{"compound": "Zr4Rb2O9", "space_group": "#166", "method": "DFT (r2SCAN)", "unit cell volume (hexagonal axes, Z = 3) [Å³]": 699.3}
{"compound": "In5P4As", "space_group": "#82", "method": "DFT (r2SCAN)", "unit cell volume [Å³]": 525.6, "number of atoms in the cell": 20, "volume per atom [Å³]": 26.28}